When the (010) surface of Sc6SiSe5 [C2/m] (5.7 Å film) is calculated with PBEsol, the electronic DOS in a window of about ±0.2 eV centered on the Fermi energy is 0.439 states/eV per atom. When ScCu2 [P6/mmm] (on the lattice of ScZn2) is calculated with SCAN, the electronic DOS in a window of about ±0.2 eV centered on the Fermi energy is 0.695 states/eV per atom and the average Fermi velocity is 4.694 10⁵ m/s. When Ca2Cd3Cu2 [No. 12] (+1.6% biaxial strain parallel to (001)) is calculated with r2SCAN, the electronic DOS in a window of about ±0.2 eV centered on the Fermi energy is 0.452 states/eV per atom, the strain energy per atom is 2.361 meV per atom and the mean in-plane normal stress in the tension-positive convention is 1.091 GPa. When a nanosheet of Na2TcI6 [No. 148] (thickness 1 layer) is calculated with vdW-DF3-opt1, the electronic DOS in a window of about ±0.2 eV centered on the Fermi energy is 1.466 states/eV per atom.